Computed values

Formula & Space group & System & Method & Result \\
\hline
CuCo$_3$ & No. 187 & - & MACE-MPA-0 (machine-learned potential) & incompressibility 175 GPa \\
Ba$_2$Ir$_2$Si$_2$B & No. 12 & - & r²SCAN & minimum iridium–boron bond distance d$_{min}$ 1.95 angstrom; minimum iridium–silicon bond distance d$_{min}$ 2.38 angstrom; minimum barium–boron bond distance d$_{min}$ 3.07 angstrom \\
La$_4$FeOS$_6$ & No. 186 & - & r²SCAN & m$_e$* (DOS) 6.0 m_e; CB effective density of states at room temperature 3.7e+20 cm⁻³; E(next same-spin CB) − E(lowest CB) 0.00 eV; E$_{CBM}$(opposite spin) − E$_{CBM}$ 1.54 eV; hole mass 23 m_e; density of states effective mass of holes 10 m_e \\
Ti$_3$AuIn$_2$ & No. 123 & - & SOGGA & incompressibility 124 GPa \\
YSc2Pt2In3 & Amm2 & - & r²SCAN & Re ε$_r$ at 633 nm wavelength -6.0; dielectric loss factor ε″ at 633 nm wavelength 20 \\
Cd3Pb5O8 & Cm & - & MACE-MPA-0 (machine-learned potential) & volume per atom 19.0 Å³/atom \\
Ba2Ge2Te5 & Pna21 & (010) surface, ending in Te over Ge, Te, Ba, Ba and Te, from the bulk band edges & r2SCAN+rVV10 & E$_{vac}$ − E$_{VBM}$ 4.82 eV \\
Ag$_3$PdCl$_8$ & No. 166 & - & r2SCAN+rVV10 & ρλ product along the least favorable axis 163 ×10⁻¹⁶ Ω m²; spin polarization P of the electric current -98 % \\
A-site-ordered perovskite CaCu$_3$Fe$_4$O$_{12}$ & No. 204 & - & r2SCAN+U & absorptive part of the interband relative permittivity at 3 eV 6.6; absorptive part of the interband relative permittivity at 5 eV 3.4 \\
SrMg$_2$Ag$_2$ & No. 139 & - & r²SCAN & Re ε$_r$ at 633 nm wavelength -16; dielectric loss factor ε″ at 633 nm wavelength 5.2 \\
Cd$_4$SSe$_2$Te & No. 121 & - & AM05 & theoretical band gap 0.75 eV \\
Fe$_2$AgAl$_3$ & No. 123 & - & HSE03 & theoretical band gap 0.00 eV \\
In$_2$VBr$_6$ & No. 146 & - & r2SCAN+U+rVV10 & m$_e$* (DOS) 9.8 m_e; CB effective density of states at room temperature 7.7e+20 cm⁻³; E(next same-spin CB) − E(lowest CB) 0.02 eV; hole mass 8.7 m_e; density of states effective mass of holes 9.3 m_e; 300 K effective density of valence-band states N$_V$ 7.1e+20 cm⁻³ \\
Y3CuZn2Al3 & P-62m & - & MS0 & volume per atom 19.7 Å³/atom \\
AuTaS2 & P-6m2 & - & r²SCAN & reflectance at a wavelength of 450 nm 26 %; reflectance at a wavelength of 550 nm 42 %; reflectance at a wavelength of 633 nm 44 %; reflectance at a wavelength of 650 nm 44 % \\
Mn$_6$Bi$_3$SeS$_2$ & No. 12 & - & HSE06 & formation energy per atom -0.50 eV/atom \\